First-principles data

When electrons in ZnSnAs2 (R3m) is calculated with HSE06 with spin–orbit coupling, the Seebeck coefficient (1e+18 cm⁻³ doping, 900 K) is -78 uV/K, the Seebeck coefficient (1e+19 cm⁻³ doping, 900 K) is -129 uV/K and the Seebeck coefficient (1e+20 cm⁻³ doping, 900 K) is -160 uV/K. When hole transport in DyRbS2 (R-3m) is calculated with r2SCAN with spin–orbit coupling, the Seebeck coefficient (1e+18 cm⁻³ doping, 900 K) is 713 uV/K, the Seebeck coefficient (1e+19 cm⁻³ doping, 900 K) is 515 uV/K, the Seebeck coefficient (1e+20 cm⁻³ doping, 900 K) is 322 uV/K and the Seebeck coefficient (1e+21 cm⁻³ doping, 900 K) is 158 uV/K. When conduction electrons in AuAgY2O4 (P-6m2) is calculated with HSE06 with spin–orbit coupling, the Seebeck coefficient (1e+18 cm⁻³ doping, 900 K) is -693 uV/K, the Seebeck coefficient (1e+19 cm⁻³ doping, 900 K) is -495 uV/K, the Seebeck coefficient (1e+20 cm⁻³ doping, 900 K) is -304 uV/K and the Seebeck coefficient (1e+21 cm⁻³ doping, 900 K) is -147 uV/K. When electrons in BrCl (Cmcm) is calculated with r2SCAN with spin–orbit coupling, the Seebeck coefficient (1e+18 cm⁻³ doping, 900 K) is -844 uV/K, the Seebeck coefficient (1e+19 cm⁻³ doping, 900 K) is -646 uV/K, the Seebeck coefficient (1e+20 cm⁻³ doping, 900 K) is -448 uV/K and the Seebeck coefficient (1e+21 cm⁻³ doping, 900 K) is -253 uV/K. We ran HSE06 with spin–orbit coupling on conduction electrons in thoreaulite (Ta2SnO6) and found that its Seebeck coefficient (1e+18 cm⁻³ doping, 900 K) is -784 uV/K, its Seebeck coefficient (1e+19 cm⁻³ doping, 900 K) is -586 uV/K, its Seebeck coefficient (1e+20 cm⁻³ doping, 900 K) is -387 uV/K and its Seebeck coefficient (1e+21 cm⁻³ doping, 900 K) is -186 uV/K. When conduction electrons in ScInB2O6 (R-3) is calculated with HSE06 with spin–orbit coupling, the Seebeck coefficient (1e+18 cm⁻³ doping, 900 K) is -608 uV/K, the Seebeck coefficient (1e+19 cm⁻³ doping, 900 K) is -411 uV/K, the Seebeck coefficient (1e+20 cm⁻³ doping, 900 K) is -228 uV/K and the Seebeck coefficient (1e+21 cm⁻³ doping, 900 K) is -118 uV/K. When electrons in SrCu2F8 (I422) is calculated with r2SCAN with spin–orbit coupling (remark: The electrons are so heavy that they may hop rather than move in bands, which the calculation assumes), the Seebeck coefficient (1e+18 cm⁻³ doping, 900 K) is -839 uV/K, the Seebeck coefficient (1e+19 cm⁻³ doping, 900 K) is -643 uV/K, the Seebeck coefficient (1e+20 cm⁻³ doping, 900 K) is -444 uV/K and the Seebeck coefficient (1e+21 cm⁻³ doping, 900 K) is -245 uV/K. When hole transport in In3AgAs2S2 (P-4m2) is calculated with r2SCAN with spin–orbit coupling (remark: The undoped crystal's own electrons and holes change the coefficient by 10 μV/K or more up to 10¹⁸ per cm³ at 300 K, up to 10¹⁹ at 600 K and up to 10²⁰ at 900 K, and the second set's often at heavier doping and lower temperature too. Those values, of which some even have their sign reversed, hang on the gap, and on giving electrons and holes the same relaxation time. r2SCAN usually makes a gap too narrow), the Seebeck coefficient (1e+18 cm⁻³ doping, 900 K) is -102 uV/K, the Seebeck coefficient (1e+20 cm⁻³ doping, 900 K) is 280 uV/K and the Seebeck coefficient (1e+21 cm⁻³ doping, 900 K) is 138 uV/K. We ran HSE06 with spin–orbit coupling on conduction electrons in delafossite CuYO2 (R-3m) and found that its Seebeck coefficient (1e+18 cm⁻³ doping, 900 K) is -701 uV/K, its Seebeck coefficient (1e+19 cm⁻³ doping, 900 K) is -503 uV/K, its Seebeck coefficient (1e+20 cm⁻³ doping, 900 K) is -308 uV/K and its Seebeck coefficient (1e+21 cm⁻³ doping, 900 K) is -136 uV/K. When hole transport in TaIrO4 (I41md) is calculated with r2SCAN with spin–orbit coupling (remark: The undoped crystal's own electrons and holes change the coefficient by 10 μV/K or more up to 10¹⁸ per cm³ at 900 K, and the second set's often at heavier doping and lower temperature too. Those values hang on the gap, and on giving electrons and holes the same relaxation time. r2SCAN usually makes a gap too narrow. HSE06 gives these bands a gap of 2.34 eV), the Seebeck coefficient (1e+18 cm⁻³ doping, 900 K) is 636 uV/K, the Seebeck coefficient (1e+19 cm⁻³ doping, 900 K) is 560 uV/K, the Seebeck coefficient (1e+20 cm⁻³ doping, 900 K) is 364 uV/K and the Seebeck coefficient (1e+21 cm⁻³ doping, 900 K) is 177 uV/K. We ran r2SCAN with spin–orbit coupling on hole transport in Ni4Ti2ZrSb4 (I-42m) (remark: The undoped crystal's own electrons and holes change the coefficient by 10 μV/K or more up to 10¹⁸ per cm³ at 600 K and up to 10¹⁹ at 900 K, and the second set's often at heavier doping and lower temperature too. Those values, of which some even have their sign reversed, hang on the gap, and on giving electrons and holes the same relaxation time. HSE06 gives these bands a gap of 0.92 eV) and found that its Seebeck coefficient (1e+18 cm⁻³ doping, 900 K) is -98 uV/K, its Seebeck coefficient (1e+19 cm⁻³ doping, 900 K) is 278 uV/K, its Seebeck coefficient (1e+20 cm⁻³ doping, 900 K) is 422 uV/K and its Seebeck coefficient (1e+21 cm⁻³ doping, 900 K) is 232 uV/K. When hole transport in AgAsSeO6 (P312) is calculated with r2SCAN with spin–orbit coupling (remark: The undoped crystal's own electrons and holes change the coefficient by 10 μV/K or more up to 10¹⁸ per cm³ at 600 K and up to 10¹⁹ at 900 K, and the second set's often at heavier doping and lower temperature too. Those values, of which some even have their sign reversed, hang on the gap, and on giving electrons and holes the same relaxation time. r2SCAN usually makes a gap too narrow. HSE06 gives these bands a gap of 1.97 eV), the Seebeck coefficient (1e+18 cm⁻³ doping, 900 K) is -184 uV/K, the Seebeck coefficient (1e+19 cm⁻³ doping, 900 K) is 327 uV/K, the Seebeck coefficient (1e+20 cm⁻³ doping, 900 K) is 447 uV/K and the Seebeck coefficient (1e+21 cm⁻³ doping, 900 K) is 254 uV/K. We ran r2SCAN with spin–orbit coupling on conduction electrons in HfSr6O8 (Fm-3m) and found that its Seebeck coefficient (1e+18 cm⁻³ doping, 900 K) is -588 uV/K, its Seebeck coefficient (1e+19 cm⁻³ doping, 900 K) is -392 uV/K, its Seebeck coefficient (1e+20 cm⁻³ doping, 900 K) is -219 uV/K and its Seebeck coefficient (1e+21 cm⁻³ doping, 900 K) is -122 uV/K. We ran HSE06 with spin–orbit coupling on hole transport in SnN2S2 (C2/m) and found that its Seebeck coefficient (1e+18 cm⁻³ doping, 900 K) is 786 uV/K, its Seebeck coefficient (1e+19 cm⁻³ doping, 900 K) is 588 uV/K, its Seebeck coefficient (1e+20 cm⁻³ doping, 900 K) is 390 uV/K and its Seebeck coefficient (1e+21 cm⁻³ doping, 900 K) is 192 uV/K. When holes in BaS4O13 (C2/c) is calculated with r2SCAN with spin–orbit coupling (remark: The holes are so heavy that they may hop rather than move in bands, which the calculation assumes), the Seebeck coefficient (1e+18 cm⁻³ doping, 900 K) is 831 uV/K, the Seebeck coefficient (1e+19 cm⁻³ doping, 900 K) is 633 uV/K, the Seebeck coefficient (1e+20 cm⁻³ doping, 900 K) is 434 uV/K and the Seebeck coefficient (1e+21 cm⁻³ doping, 900 K) is 233 uV/K. We ran r2SCAN with spin–orbit coupling on conduction electrons in ordered Mg0.5Cd0.5SnAs2 (I-4) (remark: The undoped crystal's own electrons and holes change the coefficient by 10 μV/K or more up to 10¹⁸ per cm³ at 900 K, and the second set's often at heavier doping and lower temperature too. Those values hang on the gap, and on giving electrons and holes the same relaxation time. r2SCAN usually makes a gap too narrow. HSE06 gives these bands a gap of 0.80 eV) and found that its Seebeck coefficient (1e+18 cm⁻³ doping, 900 K) is -239 uV/K and its Seebeck coefficient (1e+19 cm⁻³ doping, 900 K) is -134 uV/K.